According to PET-MAD-S 1.6 (machine-learned potential), Fr<sub>2</sub>Na<sub>3</sub>ICl<sub>4</sub> [Cm] has a unit cell volume (Z = 2) of 675.8 Å³ and a volume per atom of 33.79 Å³.